- Ni6AlB3 [Cmc21]: r²SCAN nearest neighbours (Ni–B) 1.95 Å, nearest neighbours (Al–B) 2.23 Å
- LiMnO2 [Pmmn]: r2SCAN+U bulk modulus 116 GPa
- BNbV2 [Cmcm]: r²SCAN elastic constant (C11) 396 GPa, elastic constant (C12) 126 GPa, elastic constant (C13) 148 GPa, elastic constant (C22) 399 GPa, elastic constant (C23) 144 GPa, elastic constant (C33) 401 GPa
- BO9P2PbZn [P-1]: r²SCAN elastic constant (C24) 14.5 GPa, elastic constant (C25) -3.5 GPa, elastic constant (C26) 15.7 GPa, elastic constant (C34) 0.5 GPa, elastic constant (C35) -1.7 GPa, elastic constant (C36) 3.3 GPa
- BaNb2O4 [Pbcm], O vacancy, site 4d at 0.48 0.65 0.25: r2SCAN with HSE06 band edges relaxation energy (hole capture at charge -1) 0.21 eV, mean phonon energy (hole capture at charge -1) 37 meV
- Hf2InPd2Sb [I-42d], (100) surface, outermost layer a half layer of Pd, subsurface Hf2InSb, from the bulk band edges: HSE06 surface electron affinity 3.75 eV
- Ag3Ca2Mg5 [Cmc2_1]: r²SCAN mean Bader basin volume (Ca) 15.8 Å³, mean Bader basin volume (Mg) 12.2 Å³, mean Bader basin volume (Ag) 47.3 Å³
- ILi2RbTe [I4mm]: r2SCAN+rVV10 shifted to the HSE06 gap refractive index at long wavelengths 1.98, electronic permittivity 3.94, refractive index at 589 nm 2.07, birefringence at long wavelengths 0.015, birefringence at 589 nm 0.023, Abbe number 16
- AlN3Sc2 [Immm], -1% uniaxial strain parallel to [001]: r²SCAN lowest optical phonon at the zone centre (negative if imaginary) -79.41 cm⁻¹
- CdI2-type I2V, -3% uniaxial strain parallel to [1-100]: HSE06+D3 computed band gap 3.49 eV
- GeI8Na6 [Fm-3m]: r2SCAN+rVV10 shifted to the HSE06 gap refractive index at long wavelengths 2.01, electronic permittivity 4.06, refractive index at 589 nm 2.11, Abbe number 14, onset of direct absorption at 1 per μm 3.79 eV, computed onset above band gap 0.19 eV
- B2CdO6Yb2 [C2/m]: r²SCAN resistivity times mean free path along worst axis 154 ×10⁻¹⁶ Ω m²
- CrNi9Sb2 [P4/mmm]: r²SCAN electrons per atom (filled shells, Sb 5p) 3.6, band centre from the Fermi level (filled shells, Sb 5p) -5.45 eV
- NiGeTeO6 [P42nm]: r2SCAN+U largest atomic moment 1.70 μB, magnetisation 0.00 T, lead of parallel spins over the best other order -7 meV per magnetic atom
- Al5Au13 [C2/m]: r²SCAN formation energy -0.23 eV/atom
- stranskiite (As2CuO8Zn2), calculated at 300 K: r²SCAN lattice thermal conductivity within one 100 nm grain (a) 4.9 W/(m K), lattice thermal conductivity within one 100 nm grain (b) 3.9 W/(m K), lattice thermal conductivity within one 100 nm grain (c) 3.2 W/(m K)